Simulation summary

According to r²SCAN+U, Ba2CoSi2O7 [C2/c] has an electron effective mass m* of 19.00 m₀.